With r2SCAN+U, we obtain for CaNiGe2O6 (space group C2/c, no. 15) a gap slope with pressure of 7.3 meV/GPa, a computed gap slope with log volume of -0.81 eV, a computed least direct gap slope with log volume of -0.77 eV, a log moment slope with log volume of 0.01 and a hydrostatic bulk modulus of 111 GPa.
With r2SCAN+rVV10, we obtain for Pd(AsF6)2 (space group P-1, no. 2) a gap slope with pressure of 17.0 meV/GPa, a computed gap slope with log volume of -0.47 eV, a computed least direct gap slope with log volume of -0.52 eV, a log moment slope with log volume of -0.03 and a hydrostatic bulk modulus of 27.4 GPa.
Calculations on CaVF4 (space group I4_1md, no. 109) with r2SCAN+U yield a gap slope with pressure of -6.6 meV/GPa, a computed gap slope with log volume of 0.57 eV, a computed least direct gap slope with log volume of 0.54 eV, a log moment slope with log volume of 0.02 and a hydrostatic bulk modulus of 85.7 GPa.
Calculations on Ba3AgSi2O8 (space group C2/m, no. 12) with r²SCAN yield a gap slope with pressure of 11.2 meV/GPa, a computed gap slope with log volume of -0.94 eV, a computed least direct gap slope with log volume of -1.03 eV, a log moment slope with log volume of -0.03 and a hydrostatic bulk modulus of 84.3 GPa.
Calculations on C6H4BrNO (space group P2_1/c, no. 14) with r2SCAN+rVV10 yield a gap slope with pressure of -99.6 meV/GPa, a computed gap slope with log volume of 1.16 eV, a computed least direct gap slope with log volume of 0.69 eV and a hydrostatic bulk modulus of 11.7 GPa.
With r2SCAN+U, we obtain for La2ZnNiO6 (space group R-3, no. 148) a gap slope with pressure of 3.3 meV/GPa, a computed gap slope with log volume of -0.57 eV, a computed least direct gap slope with log volume of -2.22 eV and a hydrostatic bulk modulus of 175 GPa.
With r²SCAN, we obtain for AuInGeSe3 (space group Cmcm, no. 63) a gap slope with pressure of -81.9 meV/GPa, a computed gap slope with log volume of 3.59 eV, a computed least direct gap slope with log volume of 3.50 eV and a hydrostatic bulk modulus of 43.8 GPa.
Calculations on MgGaAlO4 (space group P4122) with r²SCAN yield a gap slope with pressure of 44.9 meV/GPa, a computed gap slope with log volume of -8.69 eV, a computed least direct gap slope with log volume of -8.69 eV and a hydrostatic bulk modulus of 193 GPa.
With r²SCAN, we obtain for Sr2BiAlO6 (space group P2_1/c, no. 14) a gap slope with pressure of 47.0 meV/GPa, a computed gap slope with log volume of -7.18 eV, a computed least direct gap slope with log volume of -7.14 eV and a hydrostatic bulk modulus of 153 GPa.
Calculations on MnFe3V2(PO4)6 (space group P1) with r2SCAN+U yield a gap slope with pressure of 4.0 meV/GPa, a computed gap slope with log volume of -0.61 eV, a computed least direct gap slope with log volume of -0.60 eV, a log moment slope with log volume of 0.14 and a hydrostatic bulk modulus of 151 GPa.
With r²SCAN, we obtain for CaScO(BO3) (space group Pnma, no. 62) a gap slope with pressure of 36.4 meV/GPa, a computed gap slope with log volume of -4.37 eV, a computed least direct gap slope with log volume of -4.37 eV and a hydrostatic bulk modulus of 120 GPa.
Calculations on LaSc(BO3)2 (space group R-3) with r²SCAN yield a gap slope with pressure of 44.7 meV/GPa, a computed gap slope with log volume of -6.12 eV and a hydrostatic bulk modulus of 137 GPa.